Q: What does DFT (r2SCAN) give for intermetallic Sc2VCo3 (R-3m)?
A: The resistivity times mean free path along worst axis is 12.0 ×10⁻¹⁶ Ω m².